Simulation summary

Crystal & Space group & Method & Mean distance from Nb to its 10 nearest neighbours [Å] \\
\hline
ordered Ta$_{0.25}$Nb$_{0.75}$Pd$_2$ & Immm & r2SCAN meta-GGA & 2.766 \\